Computed values

Task: estimate the r²SCAN+rVV10 result for Ba2 Ge1 Se4 (P21/m) (at T = 300 K).
Answer: phonon thermal conductivity along the a axis 0.62 W/m·K, κ_ph ∥ b 0.68 W/m·K and lattice part of the thermal conductivity along c 0.73 W/m·K

Q: What does r²SCAN+U give for Gd1 Mn2 O5 (Pbam) (at T = 300 K)?
A: The lattice thermal conductivity is 11 W/m·K, the isotopically pure lattice thermal conductivity is 12 W/m·K, the lattice thermal conductivity κ_L for 100 nm grains is 5.9 W/m·K, the lattice thermal diffusivity is 4.1 mm²/s, the heat capacity at constant volume (C_v) is 2.75 MJ/(m³ K) and the heat-capacity-weighted anharmonic phonon linewidth as a percentage of frequency is 1.0.

Q: What does DFT (r2SCAN) give for ordered TiGe0.5Si1.5 (Pmmn) (at T = 600 K) (remark: metallic, and in good metals electrons carry most of the heat; by r2SCAN, their part is 38 W/(m K) at 300 K; the lattice part leaves out scattering by electrons, so may be too high)?
A: The phonon thermal conductivity along the a axis is 12 W/m·K, the κ_ph ∥ b is 12 W/m·K and the lattice part of the thermal conductivity along c is 3.6 W/m·K.

Q: What does r²SCAN+U give for F6 Ni1 Zn1 (R-3) (at T = 600 K)?
A: The lattice thermal conductivity is 3.1 W/m·K, the isotopically pure lattice thermal conductivity is 3.2 W/m·K, the lattice thermal conductivity κ_L for 100 nm grains is 2.7 W/m·K, the lattice thermal diffusivity is 0.89 mm²/s, the heat capacity at constant volume (C_v) is 3.52 MJ/(m³ K) and the heat-capacity-weighted anharmonic phonon linewidth as a percentage of frequency is 5.8.

Task: estimate the DFT (r2SCAN) result for Ba2YCu5S6 (C2/m) (at 300 K).
Answer: phonon thermal conductivity along the a axis 1.0 W/m·K, κ_ph ∥ b 1.8 W/m·K and lattice part of the thermal conductivity along c 1.1 W/m·K

Task: estimate the DFT (r2SCAN) result for Na4TiO4 (P-1) (at 300 K).
Answer: phonon thermal conductivity along the a axis 3.6 W/m·K, κ_ph ∥ b 3.6 W/m·K and lattice part of the thermal conductivity along c 3.9 W/m·K

Task: estimate the DFT (r2SCAN) result for Cr1 Cu1 S4 Sn1 (Imma) (at T = 600 K).
Answer: lattice thermal conductivity 4.0 W/m·K, isotopically pure lattice thermal conductivity 4.0 W/m·K, lattice thermal conductivity κ_L for 100 nm grains 2.2 W/m·K, lattice thermal diffusivity 1.9 mm²/s, heat capacity at constant volume (C_v) 2.13 MJ/(m³ K) and heat-capacity-weighted anharmonic phonon linewidth as a percentage of frequency 3.2

Task: estimate the r²SCAN+U result for perovskite dysprosium manganite (at T = 600 K).
Answer: phonon thermal conductivity along the a axis 2.7 W/m·K, κ_ph ∥ b 3.5 W/m·K and lattice part of the thermal conductivity along c 2.9 W/m·K

Q: What does r²SCAN+U give for CrNbO4 (I41md) (at 300 K)?
A: The phonon thermal conductivity along the a axis is 9.2 W/m·K, the κ_ph ∥ b is 9.2 W/m·K and the lattice part of the thermal conductivity along c is 10 W/m·K.

Task: estimate the r²SCAN+rVV10 result for InGaAs2 (I-42d) (at 600 K).
Answer: lattice thermal conductivity 7.4 W/m·K, isotopically pure lattice thermal conductivity 7.4 W/m·K, lattice thermal conductivity κ_L for 100 nm grains 3.7 W/m·K, lattice thermal diffusivity 4.6 mm²/s, heat capacity at constant volume (C_v) 1.62 MJ/(m³ K) and heat-capacity-weighted anharmonic phonon linewidth as a percentage of frequency 1.8

Task: estimate the DFT (r2SCAN) result for Ba1 F4 Ge1 O1 (Pbcm) (at T = 600 K).
Answer: lattice thermal conductivity 1.4 W/m·K, isotopically pure lattice thermal conductivity 1.4 W/m·K, lattice thermal conductivity κ_L for 100 nm grains 1.3 W/m·K, lattice thermal diffusivity 0.49 mm²/s, heat capacity at constant volume (C_v) 2.89 MJ/(m³ K) and heat-capacity-weighted anharmonic phonon linewidth as a percentage of frequency 5.8

Q: What does DFT (r2SCAN) give for SrMg2F6 (P-31m) (at 600 K)?
A: The phonon thermal conductivity along the a axis is 3.1 W/m·K, the κ_ph ∥ b is 3.1 W/m·K and the lattice part of the thermal conductivity along c is 2.1 W/m·K.